{"formula": "Sn1 Sr1", "sg": "Cmcm, No. 63", "xc": "AM05", "unit cell volume (Z = 4) [Å³]": 271.9}
{"formula": "Li4TiO4", "sg": "P-43m", "xc": "DFT-HSE06", "unit cell volume [Å³]": 84.69, "number of formula units Z": 1}
{"formula": "Ni2 Sc2 Si3", "sg": "Cmcm, No. 63", "xc": "DFT-r2SCAN", "unit cell volume (28 atoms) [Å³]": 409.9}
{"formula": "Sc6SiBi2", "sg": "P-62m", "xc": "DFT-r2SCAN", "unit cell volume (9 atoms) [Å³]": 208.0}
{"formula": "Ag1 In1", "sg": "P4/mmm, No. 123", "xc": "SevenNet-0 (machine-learned potential)", "remark": "doubtful: it relaxed to a cell whose proportions differ from the given one's by over 8%", "unit cell volume (Z = 1) [Å³]": 42.08, "volume per atom [Å³]": 21.04}
{"formula": "ordered Zn₀.₄Cd₀.₆Se₀.₁S₀.₁Te₀.₈", "sg": "P1, No. 1", "xc": "MACE-MPA-0 (machine-learned potential)", "unit cell volume [Å³]": 639.6, "number of atoms in the cell": 20, "volume per atom [Å³]": 31.98}
{"formula": "1T-tantalum(IV) telluride", "sg": "P-3m1, No. 164", "xc": "LDA+SOC", "unit cell volume (Z = 1) [Å³]": 75.57}
{"formula": "Pa3PuN7", "sg": "Cmcm", "xc": "DFT-r2SCAN", "unit cell volume (Z = 4) [Å³]": 618.2}
{"formula": "In₂S₃ (diindium trisulfide)", "sg": "R-3c, No. 167", "xc": "DFT-r2SCAN", "unit cell volume (hexagonal axes) [Å³]": 669.2, "number of atoms in the cell": 30}
{"formula": "KAl3(SO4)2(OH)6", "sg": "R-3m", "xc": "DFT-r2SCAN", "unit cell volume (hexagonal axes, Z = 3) [Å³]": 730.1}
{"formula": "hexagonal InGaO3", "sg": "P63/mmc", "xc": "DFT-r2SCAN", "unit cell volume (10 atoms) [Å³]": 115.0}
{"formula": "Bi2 Sb1 Se4", "sg": "Imma, No. 74", "xc": "DFT-PBEsol", "unit cell volume (Z = 4) [Å³]": 805.7, "volume per atom [Å³]": 28.77}
{"formula": "Hf3Zr", "sg": "P-6m2", "xc": "DFT-HSE06", "unit cell volume [Å³]": 91.73, "number of atoms in the cell": 4}
{"formula": "Cr1 Fe1 O12 V4", "sg": "C2, No. 5", "xc": "r2SCAN+U", "unit cell volume [Å³]": 471.6, "number of formula units Z": 2}
{"formula": "As1 Sn2 Te1", "sg": "R-3m, No. 166", "xc": "r2SCAN+rVV10", "unit cell volume (hexagonal axes) [Å³]": 325.2, "number of formula units Z": 3}
{"formula": "Cu2GeS3", "sg": "Imm2", "xc": "r2SCAN+SOC", "unit cell volume (12 atoms) [Å³]": 219.6}
{"formula": "Nb1 O4 P1", "sg": "Pna2₁, No. 33", "xc": "DFT-PBEsol", "unit cell volume (24 atoms) [Å³]": 312.0}
{"formula": "distorted rutile molybdenum(IV) oxide", "xc": "r2SCAN+rVV10", "unit cell volume (Z = 4) [Å³]": 130.6}
{"formula": "As3 B2 Ga2 Sb1", "sg": "P3m1, No. 156", "xc": "DFT-HSE06", "unit cell volume [Å³]": 153.8, "number of atoms in the cell": 8, "volume per atom [Å³]": 19.23}
{"formula": "RbBr (rubidium bromide)", "sg": "Cmcm, No. 63", "xc": "r2SCAN+rVV10", "unit cell volume (Z = 4) [Å³]": 292.3}
{"formula": "Hf3ZrAl12", "sg": "Amm2", "xc": "DFT-PBEsol", "remark": "doubtful: it relaxed to a cell whose proportions differ from the given one's by over 8%", "unit cell volume [Å³]": 540.8, "number of formula units Z": 2}
{"formula": "Mo1 Si4 W1", "sg": "Cmmm, No. 65", "xc": "r2SCAN+SOC", "unit cell volume [Å³]": 160.6, "number of formula units Z": 2}
{"formula": "N3 Nb1 O2 Zr2", "sg": "Cmc2₁, No. 36", "xc": "DFT-r2SCAN", "unit cell volume [Å³]": 441.0, "number of formula units Z": 4}
{"formula": "ordered Sc₀.₆Al₀.₂In₀.₂N", "sg": "Imm2, No. 44", "xc": "DFT-PBEsol", "unit cell volume [Å³]": 218.2, "number of atoms in the cell": 20, "volume per atom [Å³]": 10.91}